[r2SCAN+rVV10] strontianite (SrCO3) (Pnma), (101) surface (remark: about 0.5 eV more on a face of like energy): surface electron affinity (semilocal DFT) = 0.79 eV, surface ionization energy (IE) calculated with a semilocal XC functional = 5.87 eV